Computed values

Task: estimate the MS-PBEl result for RbCdF2Br [P4mm, no. 99].
Answer: volume of the unit cell 131.2 Å³ and number of formula units Z 1